At the r2SCAN meta-GGA level, trigonal La$_{9}$Ru$_{2}$Sn$_{3}$ in P$\bar{3}$m1 shows a unit-cell volume of 451.3 Å³, a number of formula units Z of 1 and a volume per atom of 32.23 Å³.